Simulation summary

CaGa2Se4 (I422), Ga on Ca's site, in the growth that favours it most by r2SCAN+rVV10 with HSE06 band edges -> defect formation enthalpy with the Fermi energy at midgap 1.07 eV
As2 Ba1 Sr2 (P-3m1, no. 164), barium antisite on the strontium site, under the most favorable growth conditions for the defect by r2SCAN+rVV10 with HSE06 band edges -> defect formation enthalpy with the Fermi energy at midgap 0.28 eV
Au1 K5 P2 (P6_3/mmc, no. 194), phosphorus vacancy, under the most favorable growth conditions for the defect by r2SCAN+rVV10 with HSE06 band edges -> defect formation enthalpy with the Fermi energy at midgap 0.88 eV
β-silicon nitride, cerium-for-silicon substitution, under the most favorable growth conditions for the defect by r2SCAN with HSE06 band edges (remark: further charges may be stable) -> defect formation enthalpy with the Fermi energy at midgap 4.40 eV
B1 strontium sulfide, barium-for-strontium substitution, under the most favorable growth conditions for the defect by r2SCAN+rVV10 with HSE06 band edges -> defect formation enthalpy with the Fermi energy at midgap 0.32 eV
C8H8Cu2N8 (P2_1/c, no. 14), hydrogen vacancy, position 4e, fractional coordinates 0.07, 0.01, 0.85, with the crystal's decomposition phases as atomic reservoirs by r2SCAN+rVV10 with HSE06 band edges (remark: further charges may be stable) -> defect formation enthalpy with the Fermi energy at midgap 1.55 eV
Se1 Si2 (Cmcm, no. 63), arsenic-for-selenium substitution, under the most favorable growth conditions for the defect by r2SCAN+rVV10 with HSE06 band edges -> defect formation enthalpy with the Fermi energy at midgap 0.76 eV
Li8 N2 Se1 (I4_1md, no. 109), selenium vacancy, under the most favorable growth conditions for the defect by r2SCAN with HSE06 band edges (remark: further charges may be stable) -> defect formation enthalpy with the Fermi energy at midgap 0.47 eV
Ge2 S3 (Pnma, no. 62), selenium-for-sulfur substitution, Wyckoff position 4c at (0.27, 0.25, 0.71), growth conditions giving the defect its lowest formation energy by r2SCAN+rVV10 with HSE06 band edges -> defect formation enthalpy with the Fermi energy at midgap 0.09 eV
ZnPtF6 (R-3), In on Zn's site, in the growth that favours it most by r2SCAN with HSE06 band edges (remark: further charges may be stable) -> defect formation enthalpy with the Fermi energy at midgap 0.33 eV
antiperovskite Mg3BiN, lithium-for-magnesium substitution, under the most favorable growth conditions for the defect by r2SCAN with HSE06 band edges -> defect formation enthalpy with the Fermi energy at midgap 0.55 eV
columbite-type zinc metavanadate, chlorine-for-oxygen substitution, Wyckoff position 8d at (0.08, 0.12, 0.6), chemical potential limit that minimizes the defect formation energy by r2SCAN with HSE06 band edges -> defect formation enthalpy with the Fermi energy at midgap 1.46 eV